Simulation summary

SevenNet-0 (machine-learned potential) predicts that CsAuZnTe2 (Cmme) has a lowest optical phonon at the zone centre (negative if imaginary) of -25.96 cm⁻¹. r2SCAN meta-GGA gives LiGaCl4 (P21/c) an energy above hull of 0.0 meV/atom, a cohesive energy of 3.21 eV/atom and a density of 2.45 g/cm³. r2SCAN with HSE06 band edges predicts that a vacancy on the O sublattice (V_O) in ZnAl2O4 spinel (Fd-3m) (remark: further charges may be stable) has a zero phonon line (electron capture at charge +2) of 3.09 eV, a relaxation energy (electron capture at charge +2) of 1.46 eV, a mean phonon energy (electron capture at charge +2) of 54 meV, a lower bound on the Huang Rhys factor (electron capture at charge +2) of 27.2, a classical barrier to nonradiative capture (electron capture at charge +2) of 0.45 eV and an emission peak if radiative (electron capture at charge +2) of 1.62 eV. DFT (PBEsol) predicts that Pb at the Al position (Pb_Al) in L12 TiAl3 (Pm-3m) (1 of 24 replaced) (remark: doubtful) has a substitution energy of 1.96 eV.